DFT results

According to HSE06, CaBiO2Cl (P21/m) has a volume of the unit cell (10 atoms) of 199.7 Å³.

According to r2SCAN, BaCdIrZn6 (P3m1) has a volume of the unit cell (Z = 1) of 168.2 Å³.

At the r2SCAN level, TaW2 (Fd-3m) shows a volume of the unit cell (Z = 8) of 415.9 Å³.

At the r²SCAN+rVV10 level, PtMoS4 (Pm) shows a volume of the unit cell of 344.2 Å³ and a number of formula units Z of 3.

According to r²SCAN+U+rVV10, Cs4NaMn3Br12 (Im-3m) has a volume of the unit cell (Z = 2) of 1256 Å³.

According to r²SCAN+rVV10, InZrCl4F (Pmmn) has a volume of the unit cell (14 atoms) of 351.0 Å³ and a volume per atom of 25.07 Å³.

According to r2SCAN, Ag4Sb3S8 (R-3m) has a volume of the unit cell (hexagonal axes) of 1014 Å³ and a number of atoms in the cell of 45.

According to HSE06, Ta2Au (Fmmm) has a volume of the unit cell of 210.8 Å³ and a number of atoms in the cell of 12.